Simulation summary

Q: What does r2SCAN+rVV10 give for the Mo(100)–monolayer SnO interface (remark: the sheet didn't stay whole)?
A: The unrelaxed work of separation W_sep is 2.987 J/m², the out-of-plane spacing between the 2D layer and the electrode is 2.259 Å, the contact work function is 3.906 eV and the vacuum level change (sheet-covered minus bare surface) is 0.196 eV.

Q: What does r2SCAN give for Al2BrCuSe3 (Cm)?
A: The mean distance between the bromine site and the 2 closest atoms is 2.429 Å.

Task: estimate the r2SCAN result for F6SrZn2 (P-31m).
Answer: largest phonon frequency in the Brillouin zone 465 cm-1, highest zone-centre LO frequency 465 cm-1, mean phonon frequency 237 cm-1, Debye temperature from the first moment of the phonon density of states 454 K, largest gap in the vibrational density of states (VDOS) 0 cm-1 and zero-point energy (ZPE) 44.1 meV/atom

Task: estimate the r2SCAN result for CMnTm (P42/mmc).
Answer: E_form -0.38 eV per atom

Task: estimate the r2SCAN+rVV10 result for PdGeO4 (C2/m).
Answer: root-mean-square displacement of Pd along one axis at 298 K 0.062 Å, root-mean-square displacement of Ge along one axis at 298 K 0.069 Å and root-mean-square displacement of O along one axis at 298 K 0.075 Å

Q: What does HSEsol give for Mg2O4S (P2/c)?
A: The theoretical VBM–CBM gap is 1.32 eV.

Q: What does HSE06 give for BiNbO6Re (Pna21)?
A: The E_form is -1.86 eV per atom.

Task: estimate the r2SCAN+rVV10 result for Cs2GdS4Sc (P-3m1).
Answer: shortest Sc–S distance 2.66 Å, shortest Gd–S distance 2.76 Å and shortest Cs–S distance 3.43 Å

Q: What does PBEsol give for BaRhAsO6 (P312)?
A: The compression modulus is 105 GPa.

Q: What does r2SCAN give for Ag2Al (C2/c)?
A: The atomic volume is 16.5 Å^3/atom.

Task: estimate the LDA result for a (100)-oriented Ir2RhTe6 surface (C2/m) (thickness t = 10.0 Å).
Answer: E_surf 0.87 J/m²

Q: What does r2SCAN give for Bi2La2O12Ti3 (Fmm2) (remark: without LO-TO splitting)?
A: The highest phonon wavenumber at q = 0 (without LO–TO splitting) is 843 cm-1.

Task: estimate the PBEsol result for Fe2CoIr6 (P-31m) (+4.5% biaxial strain in the (0001) plane).
Answer: εzz (z normal to the (0001) plane) -2.340 %

Task: estimate the r2SCAN result for AuIn3Pt (P2/m) (1:1 superlattice).
Answer: D(E) averaged from about 0.4 eV below to about 0.4 eV above EF 0.295 states/eV per atom

Q: What does r2SCAN give for Co5Ti6W (Immm)?
A: The DOS at EF with SOC is 0.49 per eV per atom and the cohesive energy with SOC is 5.20 eV per atom.

Task: estimate the r2SCAN+rVV10 with HSE06 band edges result for P-3m1 TiSe2(0001) on P2/c InNbO4(110) (remark: this method failed a lab check: a barrier's change between two metals on one substrate).
Answer: ΦBn 2.63 eV and ΦBp 2.24 eV